DFT results

formula & space group & functional & remark & energy of mixing from BiNbO4 and BiTaO4 in the C2/c structure [meV/atom] \\
\hline
Bi2TaNbO8 & C2 & LDA & doubtful: it includes the strain energy of another functional's geometry & -0.588 \\